Calculated properties

triclinic Au1 H1 O2 [P$\bar{1}$, No. 2] by r²SCAN => theoretical smallest direct gap including spin–orbit coupling (SOC) 1.48 eV